DFT results

Calculations on Mg₄PdSn₃ (No. 123) with r²SCAN yield a Pd 4d orbital occupancy per atom of 9.7, a normalized first moment of the occupied Pd 4d projected density of states about E_F of -3.23 eV, a Sn 5s orbital occupancy per atom of 1.7, a normalized first moment of the occupied Sn 5s projected density of states about E_F of -7.19 eV, a Sn 5p orbital occupancy per atom of 3.3 and a normalized first moment of the occupied Sn 5p projected density of states about E_F of -3.11 eV. Calculations on La₄YSc₃Se₈ (No. 166) with r²SCAN yield a La 5d orbital occupancy per atom of 2.2, a La 4f orbital occupancy per atom of 0.2, a normalized first moment of the occupied La 4f projected density of states about E_F of -2.24 eV, an Y 4d orbital occupancy per atom of 2.1, a Sc 3d orbital occupancy per atom of 1.8 and a normalized first moment of the occupied Sc 3d projected density of states about E_F of -3.14 eV. With r²SCAN, we obtain for ScIn(PO₄)₂ (No. 119) a Sc 3d orbital occupancy per atom of 1.1, a normalized first moment of the occupied Sc 3d projected density of states about the VBM of -3.16 eV, an In 5s orbital occupancy per atom of 0.5, a normalized first moment of the occupied In 5s projected density of states about the VBM of -6.26 eV, an In 5p orbital occupancy per atom of 0.7 and a normalized first moment of the occupied In 5p projected density of states about the VBM of -4.74 eV. With r2SCAN+rVV10, we obtain for C₁₈H₃₂CdN₆O₈ (No. 5) a N 2p orbital occupancy per atom of 3.9, a normalized first moment of the occupied N 2p projected density of states about the VBM of -4.89 eV, a H 1s orbital occupancy per atom of 0.7, a normalized first moment of the occupied H 1s projected density of states about the VBM of -5.27 eV, a Cd 4d orbital occupancy per atom of 10 and a normalized first moment of the occupied Cd 4d projected density of states about the VBM of -5.72 eV. With r²SCAN, we obtain for SrAg₃Au₈ (No. 160) an Ag 4d orbital occupancy per atom of 9.9, a normalized first moment of the occupied Ag 4d projected density of states about E_F of -4.26 eV, an Au 5d orbital occupancy per atom of 9.8 and a normalized first moment of the occupied Au 5d projected density of states about E_F of -4.55 eV. Calculations on Sc2MgAu2Zn2Al (P-4m2) with r²SCAN yield an Al 3p orbital occupancy per atom of 3.0 and a normalized first moment of the occupied Al 3p projected density of states about E_F of -3.54 eV. Calculations on Na₄AuSn (No. 69) with r²SCAN yield an Au 5d orbital occupancy per atom of 9.8, a normalized first moment of the occupied Au 5d projected density of states about E_F of -4.44 eV, a Sn 5s orbital occupancy per atom of 1.7, a normalized first moment of the occupied Sn 5s projected density of states about E_F of -6.99 eV, a Sn 5p orbital occupancy per atom of 3.6 and a normalized first moment of the occupied Sn 5p projected density of states about E_F of -1.66 eV. Calculations on Ba6PtAg2 (P21/c) with r²SCAN yield a Ba 5p orbital occupancy per atom of 6.0, a normalized first moment of the occupied Ba 5p projected density of states about E_F of -14.53 eV, a Pt 5d orbital occupancy per atom of 9.5, a normalized first moment of the occupied Pt 5d projected density of states about E_F of -3.27 eV, an Ag 4d orbital occupancy per atom of 9.9 and a normalized first moment of the occupied Ag 4d projected density of states about E_F of -4.88 eV.